Simulation summary

compound	theory	remark	computed E_g(GeH) [eV]
2D heterostructure GeH/BiTeBr	HSE06 with r2SCAN's spin-orbit shift	unreliable, as it has next to no gap	1.95